formula, space group, system, measured, method, remark, computed band-gap energy [eV]
ordered Cd0.6Mg0.4S, "I-4m2, no. 119", -, -, mBEEF, -, 2.69
ZrIrP, P21/m, -, -, hybrid DFT (HSE06), -, 0.00
2H-WS2, -, -, "band gap 1.35 eV (indirect, bulk)", hybrid DFT (HSE06), -, 1.60
antifluorite K2OsBr6, -, -1% uniaxial strain along [111], -, DFT (r2SCAN), -, 0.00
ZrMn2O6, "P-31m, no. 162", at 2.5 GPa, -, PBEsol+DMFT, not the ground state, 2.04
CoVS3, "P21/m, no. 11", -, -, r2SCAN+rVV10, -, 0.34
L10 VPt, -, -, -, r2SCAN-L, -, 0.00
Cu2CoSeO6, "P-1, no. 2", -, -, hybrid DFT (HSE06), -, 1.97